[DFT-r2SCAN] YAg2AsSe4 (P2/m): elastic constant C44 = 32.4 GPa, elastic constant C55 = 18.2 GPa, elastic constant C66 = 14.8 GPa, elastic constant C15 = 0.5 GPa, elastic constant C25 = 3.4 GPa, elastic constant C35 = -10.6 GPa
[DFT-r2SCAN] monoclinic Ga2AlP2As (#8), [100] axis strained uniaxially by +0.8%: a = 20.48 Å, length of lattice vector b = 3.904 Å, c-axis lattice parameter = 6.776 Å, mass density = 3.953 g/cm³, mean nearest-neighbor separation = 2.382 Å, distance from aluminum to the closest atom in its first coordination shell = 2.363 Å
[DFT-r2SCAN] Y2Pt2Bi (P4/mbm): volume per atom = 22.8 Å3/atom
[DFT-r2SCAN] tetragonal LaSc2Mg3 intermetallic (#123): E_form = -0.05 eV per atom
[r2SCAN with HSE06 band edges] diamond-cubic Ge (Fd-3m), interstitial B (remark: further charges may be stable): number of unpaired electrons in the +1 charge state = 0.00, number of unpaired electrons in the 0 charge state = 1, number of unpaired electrons in the -1 charge state = 0.00
[HSE06+D3] rhombohedral Rh2Te6O15 (#148): E_form = -0.89 eV per atom
[DFT-r2SCAN] Ra3Cu2H8 (R-3m): Cu-site Vzz = -1.70 ×10²¹ V/m², (Vxx − Vyy)/Vzz at the Cu site = 0.00, Cu quadrupolar coupling magnitude = 9.02 MHz, highest ν_NQR(Cu) = 4.51 MHz
[DFT-r2SCAN] hexagonal Sm3CuGeS7 (#173): average Bader charge of Sm = 1.97 e, average Bader charge of Cu = 0.39 e, average Bader charge of Ge = 1.44 e, average Bader charge of S = -1.10 e
[r2SCAN + SOC] orthorhombic NiPd2 intermetallic (#62): anisotropy energy E_ani = 0.083 meV per magnetic atom, anisotropy field = 1.8 T, magnetic hardness parameter √(K/(μ₀M_s²)) = 1.39, theoretical maximum energy product = 42 kJ/m³, spin magnetisation = 0.46 T
[HISS] orthorhombic HgBe3S2Se2 (#25), +1.6% equibiaxial strain in (001): calculated VBM–CBM gap = 2.87 eV
[r2SCAN+rVV10] tetragonal NaCdPSe4 (#82): volume per atom = 29.7 Å3/atom
[DD-RSH-CAM] orthorhombic Cu2MgSiSe4 (#31), N substitutional on Se, 2a position with (x, y, z) = (0, 0.7, 0.34) (remark: further charges may be stable): ZPL position for electron capture by a center of charge 0 = 1.68 eV, reorganisation energy λ for electron capture by a centre of charge 0 = 0.26 eV, average phonon energy ⟨ħω⟩ for electron trapping at a defect of charge 0 = 60 meV, classical barrier height Eb for radiationless electron capture at defect charge 0 = 1.94 eV, emission maximum assuming radiative electron capture by a center of charge 0 = 1.42 eV, full width at half maximum of the emission band at 300 K for electron capture at charge 0 = 0.32 eV
[DFT-r2SCAN] LaNi2Ga3 (Cmcm): position of the reflectivity dip = 390 nm, reflectance at the dip = 42 %
[DFT-HSE06] tetragonal SrAg2S2 (strontium silver sulfide) (#141), +2% strain along the [110] axis, no transverse cell relaxation: calculated lowest direct bandgap = 3.073 eV, strain energy Es = 1.437 meV atom⁻¹, stress along the uniaxial loading direction (positive for tension) = 0.929 GPa
[DFT-r2SCAN] monoclinic MgAg6Au5 intermetallic (#12): CIE L* = 94, CIELAB red-green coordinate a* = -7, CIELAB b* = 25, CIELAB chroma = 26
[DFT-HSE06] rhombohedral Rh2AgSn4 intermetallic (#166), Pt substitutional on Rh, 1 of 8 replaced: mean density of states in a window of roughly ±0.4 eV centred on EF = 0.328 states/eV per atom
[DFT-r2SCAN] orthorhombic bismuth(III) arsenate (#31): energy above the hull (EAH) = 37 meV atom⁻¹, crystal binding energy relative to isolated atoms = 4.14 eV per atom, mass density = 6.60 g/cm³, E_form (SOC) = -1.302 eV per atom [experimental value: BiAsO4 (phase not stated): density 7.14 g/cm³, formation enthalpy -795.21 kJ/mol (298.15 K)]
[r2SCAN+U] LaMoF6 (C2/m): net magnetization = 0.38 μB/atom
[r2SCAN+rVV10] tetragonal RaSnF4 (radium tin fluoride) (#129): hole effective mass in the ab plane = 1.6 mₑ
[DFT-r2SCAN] orthorhombic MgAl2Ti3O10 (magnesium aluminum titanium oxide) (#38): εs = 19.2
[DFT-r2SCAN] amorphous Ni36Ir28Al20P16 (remark: a learned potential made the glass): Kubo–Greenwood electrical resistivity at 300 K = 183 μΩ·cm
[DFT-r2SCAN] tetragonal AlNO4 (#82): mass density = 2.672 g/cm³, mean nearest-neighbor separation = 1.439 Å, a = 4.511 Å, c-axis lattice parameter = 6.410 Å, average distance from the N site to its 4 nearest neighbors = 1.372 Å
[DFT-r2SCAN] Ag2GaBS4 (I-4): volume per atom = 18.8 Å3/atom
[diffusion Monte Carlo on cohesion (with LDA's fixed nodes, against r2SCAN)] monoclinic dimagnesium tricarbide (#12): ΔE_coh (DMC − DFT) = -0.10 eV per atom